Simulation summary

Compound & Symmetry & Functional & Result \\
\hline
CuBaP & P6_3/mmc & HSE06 + SOC & thermoelectric power of the undoped crystal at 600 K 13 μV K⁻¹; thermoelectric power of the undoped crystal at 900 K 12 μV K⁻¹ \\
Cs3NaU3S8 & R-3m & r2SCAN+rVV10 & band center ε_3p − E_VBM of occupied S states -2.80 eV \\
Ag6PtF12 & R-3 & r²SCAN & bare plasma frequency ωpl 0.65 eV; Fermi velocity vF (rms) 0.78 ×10⁵ m/s; ρ·λ 95.8 ×10⁻¹⁶ Ω m²; minimum plasma frequency 0.50 eV; maximum plasma frequency 0.71 eV; ρ0λ along the best axis 84.2 ×10⁻¹⁶ Ω m² \\
RhCdRbF6 & Imma & r²SCAN & enthalpy of formation -2.31 eV/atom \\